First-principles data

Crystal	Symmetry	Functional	Unit cell volume (24 atoms) [Å³]
Zn₅Ag₃Al₄	#8	PBEsol	370.8